DFT results

Q: What does PET-OMat-S (machine-learned potential) give for Cl1 Co2 N1 (P3m1, no. 156)?
A: The volume of the conventional unit cell is 51.53 Å³ and the number of formula units Z is 1.

Task: estimate the PBEsol result for SrTe (strontium telluride) (P6<sub>3</sub>/mmc, no. 194).
Answer: volume of the conventional unit cell (4 atoms) 146.3 Å³

Task: estimate the MS0 result for zinc-blende CdTe (F-43m).
Answer: volume of the conventional unit cell (Z = 4) 278.6 Å³

Task: estimate the PET-OMAD-S+D3(BJ) (machine-learned potential) result for Ge1 Hf1 O8 Zr2 (P-4m2, no. 115).
Answer: volume of the conventional unit cell 127.3 Å³, number of atoms in the cell 12 and volume per atom 10.61 Å³

Q: What does PBEsol give for Hg4CdTeSe4 (I-4m2)?
A: The volume of the conventional unit cell is 595.4 Å³ and the number of formula units Z is 2.

Q: What does rev-vdW-DF2 give for Bi4 Ge1 Te7 (P-3m1, no. 164)?
A: The volume of the conventional unit cell (Z = 1) is 400.2 Å³ and the volume per atom is 33.35 Å³.

Task: estimate the PBE result for Ge2 Ta1 Ti1 (P4/mmm, no. 123).
Answer: volume of the conventional unit cell (Z = 1) 65.66 Å³

Q: What does r2SCAN give for RhSi (Pnma)?
A: The volume of the conventional unit cell (Z = 4) is 109.2 Å³.

Task: estimate the PET-OMat-S (machine-learned potential) result for Ag3 Ga1 (P-6m2, no. 187).
Answer: volume of the conventional unit cell 70.79 Å³ and number of formula units Z 1

Task: estimate the r2SCAN+U result for As1 Li1 Ni1 O4 (Imma, no. 74).
Answer: volume of the conventional unit cell 269.9 Å³, number of formula units Z 4 and volume per atom 9.640 Å³

Task: estimate the r2SCAN result for Au2HgGeTe4 (I-42m).
Answer: volume of the conventional unit cell (Z = 2) 506.9 Å³ and volume per atom 31.68 Å³

Q: What does r2SCAN give for Ru13 Sn3 (Pm-3m, no. 221) (remark: doubtful)?
A: The volume of the conventional unit cell (16 atoms) is 246.0 Å³ and the volume per atom is 15.37 Å³.